First-principles data

Q: What does DFT-LDA give for UCu2Si2 (space group I4/mmm) (remark: other calculations of this phase find no net moment)?
A: The total spin moment is 2.21 μB per formula unit.

Task: estimate the revPBE result for Fe2CoAl (space group P4/mmm) (remark: another spin order may be lower).
Answer: magnetic moment 5.59 μB/formula unit

Task: estimate the DFT (r2SCAN) result for Pd5Pt3As16 (space group R-3).
Answer: total spin moment 0.00 μB/formula unit

Q: What does DFT (r2SCAN) give for La3Os2O10 (space group C2/m)?
A: The net moment per formula unit is 0.00 μB.

Task: estimate the DFT (PBE) result for Co3Pt2Pd (space group P4/mmm).
Answer: total magnetic moment 6.66 μB/formula unit

Task: estimate the DFT (r2SCAN) result for DyCuSb2 (space group P4/nmm) (remark: 4f moments left out).
Answer: total spin moment per formula unit 0.00 μB

Task: estimate the r2SCAN+rVV10 result for Na2AgPbCl8 (space group P-1).
Answer: net moment per formula unit 0.00 μB

Task: estimate the DFT (r2SCAN) result for InGa3O6 (space group R3).
Answer: total magnetic moment per formula unit 0.00 μB

Task: estimate the DFT (PBE) result for Fe4N (space group P-43m) (remark: another spin order may be lower).
Answer: total spin moment 7.10 μB/formula unit

Q: What does MS2 give for Ni2MnGa (space group Fm-3m)?
A: The total spin moment per formula unit is 5.13 μB.

Q: What does DFT (PBE) give for BaCdMn2O6 (space group P-6m2) (remark: another spin order may be lower)?
A: The total spin moment is 5.99 μB/formula unit.

Task: estimate the DFT (r2SCAN) result for ScZrCu2 (space group P4/mmm).
Answer: magnetic moment per formula unit 0.00 μB

Task: estimate the DFT (r2SCAN) result for C14 VBe2 (space group P63/mmc) (remark: the magnetic order is undecided).
Answer: total magnetic moment 0.00 μB per formula unit

Q: What does DFT (PBEsol) give for Ru2Be3Ge (space group P4/mmm)?
A: The total magnetic moment is 0.00 μB/formula unit.

Q: What does BLYP give for Fe2CoPd5 (space group P4/mmm) (remark: another spin order may be lower)?
A: The net magnetic moment is 9.62 μB per formula unit.

Task: estimate the r2SCAN+U result for NiCrO2 (space group R-3m).
Answer: net magnetic moment 2.0 μB per formula unit

Task: estimate the DFT (r2SCAN) result for Y2IrCu (space group P21/m).
Answer: net magnetic moment 0.00 μB/formula unit

Task: estimate the DFT (r2SCAN) result for GdCuS2 (space group P21/c).
Answer: total magnetic moment 0.00 μB per formula unit

Task: estimate the mBEEF result for Sc5Co4In (space group P4/mmm) (remark: doubtful).
Answer: magnetic moment 1.59 μB/formula unit

Q: What does r2SCAN+U give for FePO4 (space group C2221)?
A: The total magnetic moment is 0.00 μB/formula unit.

Task: estimate the r2SCANh result for Ag16Ga8B8SeS31 (space group P1).
Answer: magnetic moment per formula unit 0.00 μB

Q: What does TASK give for CoNi2Cl5Br (space group Cm) (remark: another spin order may be lower)?
A: The total magnetic moment per formula unit is 7.00 μB.

Q: What does hybrid DFT (HSE06) give for Bi8Zr3Ti5O28 (space group P1)?
A: The M_tot is 0.00 μB per formula unit.

Q: What does DFT (PBEsol) give for AuCoAs (space group P-62m) (remark: another spin order may be lower)?
A: The M_tot is 0.88 μB per formula unit.

Task: estimate the GAM result for SbFeO3 (space group R3c) (remark: not the ground state; doubtful).
Answer: total spin moment per formula unit 5.0 μB

Task: estimate the hybrid DFT (HSE06) result for beta-TaON (space group P21/c).
Answer: net moment per formula unit 0.00 μB

Task: estimate the DFT (r2SCAN) result for TmCoAl (space group Cmcm) (remark: 4f moments left out).
Answer: net moment 0.00 μB/formula unit

Task: estimate the DFT (PBE) result for FePtPdNi (space group Pmmm).
Answer: magnetic moment 4.78 μB/formula unit

Q: What does r2SCAN+U give for triclinic LiVO(PO4)?
A: The magnetic moment per formula unit is 0.00 μB.

Q: What does r2SCAN+U give for BaMo2O2(P2O7)2 (space group P21/c)?
A: The net magnetic moment is 0.00 μB/formula unit.

Q: What does DFT (r2SCAN) give for La4Y4Sc7AlO24 (space group P1)?
A: The magnetic moment is 0.00 μB/formula unit.

Q: What does DFT (r2SCAN) give for ScNbGe (space group I4/mmm)?
A: The total spin moment is 0.00 μB/formula unit.